DFT results

Crystal & Space group & Case & Theory & Remark & Energy of formation [eV/atom] \\
\hline
Pt2NiZn & I4/mmm & spins ferromagnetic & AM05 & doubtful: it includes the strain energy of another functional's geometry & -0.3 \\